Simulation summary

RbCrTe2 (R3m) | r2SCAN meta-GGA | cell volume (hexagonal axes) 374.6 Å³ | number of formula units Z 3
Si2(CN2)N2 (#41) | r2SCAN meta-GGA | cell volume 369.3 Å³ | number of formula units Z 4 | volume per atom 13.19 Å³
rhombohedral AlF3 | r2SCAN meta-GGA | cell volume (hexagonal axes) 257.5 Å³ | number of formula units Z 6
Cs4TlCe3Se8 (#166) | r2SCAN+rVV10 | cell volume (hexagonal axes) 1647 Å³ | number of formula units Z 3
AgNi3Al4 (P4/mmm) | r2SCAN meta-GGA | cell volume (8 atoms) 102.2 Å³
FeB-type YNi | GGA-PBEsol | cell volume 154.7 Å³ | number of atoms in the cell 8 | volume per atom 19.34 Å³
ordered CdS0.5Se0.5 (#166) | GGA-PBEsol | cell volume (hexagonal axes, 12 atoms) 253.0 Å³
Ga12Sn3Sb6Te2S (#42) | HSE06 hybrid DFT | cell volume 2756 Å³ | number of atoms in the cell 96 | volume per atom 28.71 Å³
Ga2SbAs (#156) | PET-OMat-S (machine-learned potential) | cell volume 107.7 Å³ | number of formula units Z 1 | volume per atom 26.93 Å³
YMoN3 (#161) | r2SCAN meta-GGA | cell volume (hexagonal axes) 371.7 Å³ | number of atoms in the cell 30 | volume per atom 12.39 Å³
Ag2ScIn2TaS8 (#17) | r2SCAN+rVV10 | cell volume (28 atoms) 611.2 Å³ | volume per atom 21.83 Å³
NiCoO2F (#2) | r2SCAN+rVV10 | cell volume (10 atoms) 94.60 Å³ | volume per atom 9.460 Å³
IrCo7 (#225) | rMS-RPBEl | cell volume (32 atoms) 368.5 Å³
Ta5Nb3Pt4 (I4mm) | mBEEF | cell volume 397.9 Å³ | number of formula units Z 2
rock-salt LaTe | PBEsol+SOC | cell volume (Z = 4) 260.9 Å³ | volume per atom 32.61 Å³
CaCd2 (#139) | AM05 | cell volume 145.7 Å³ | number of formula units Z 2 | volume per atom 24.28 Å³